First-principles data

formula; space group; method; reflectance at a wavelength of 450 nm [%]; reflectance at a wavelength of 550 nm [%]; reflectance at a wavelength of 633 nm [%]; reflectance at a wavelength of 650 nm [%]
Ba3Ag2In3; #12; DFT-r2SCAN; 46; 56; 60; 61